DFT results

r2SCAN+rVV10 predicts that rhombohedral Cs3As7 (#146) has a net moment per formula unit of 0.00 μB.
DFT-HSE06 predicts that orthorhombic Rh2Si (#62) has a net moment per formula unit of 0.00 μB.
DFT-HSE06 gives tetragonal double perovskite Sr2CdWO6 (I4/m) a net moment per formula unit of 0.00 μB.
r2SCAN+U gives Bi4NiCoO8 (Pba2) a net moment per formula unit of 0.00 μB.
r2SCAN+rVV10 gives rhombohedral Nb2PdS4 (#166) (remark: the magnetic order is undecided) a net moment per formula unit of 0.15 μB.
DFT-r2SCAN predicts that Ac2Pd5Au (P4/mmm) has a net moment per formula unit of 0.00 μB.
DFT-r2SCAN predicts that orthorhombic GdMgAlTe4 (#23) has a net moment per formula unit of 0.00 μB.
PBEsol+U gives orthorhombic BaFe2P2I2 (#71) (remark: doubtful: the cells may differ in a second way, such as a distortion that only some of them made, so their differences needn't come from the stated change; another spin order may be lower) a net moment per formula unit of 4.7 μB.